Simulation summary

PdPt5Cu4 in #123; r²SCAN; L* (CIELAB colour) 85; CIELAB red-green coordinate a* 0.00; CIELAB b* 8; C* (CIELAB color) 8